DFT results

compound & space group & method & single-crystal elastic constant C11 [GPa] & single-crystal elastic constant C12 [GPa] & single-crystal elastic constant C13 [GPa] & single-crystal elastic constant C22 [GPa] & single-crystal elastic constant C23 [GPa] & single-crystal elastic constant C33 [GPa] \\
\hline
C10H10ClCrNO3 & P-1 & r²SCAN+rVV10 & 17.1 & 10.5 & 14.6 & 16.2 & 8.8 & 24.4 \\